Computed values

We ran rVV10 on ordered Sn0.5Ge2.5C (No. 35) and found that its unit cell volume (16 atoms) is 313.1 Å³.
We ran PET-OMAD-S (machine-learned potential) on ordered Ge0.5Si0.5O2 (No. 65) and found that its volume of the unit cell (12 atoms) is 103.4 Å³ and its volume per atom is 8.615 Å³.
We ran r²SCAN on Cs2CdSnO4 (No. 82) and found that its unit cell volume (Z = 2) is 338.9 Å³.
We ran rev-vdW-DF2 on thorium dichloride (ThCl2) (No. 164) and found that its cell volume is 77.25 Å³ and its number of formula units Z is 1.
We ran r2SCAN+U on K2MnV2O7 (No. 166) and found that its cell volume (hexagonal axes, Z = 3) is 631.8 Å³ and its volume per atom is 17.55 Å³.
When Th5Ni6 (No. 65) is calculated with r²SCAN, the volume of the unit cell is 454.7 Å³ and the number of formula units Z is 2.
When CSi5 (No. 157) is calculated with PBE, the cell volume (Z = 2) is 199.4 Å³.
We ran PBEsol on Ba2AuN (R3m) and found that its volume of the conventional unit cell (hexagonal axes, Z = 3) is 323.9 Å³.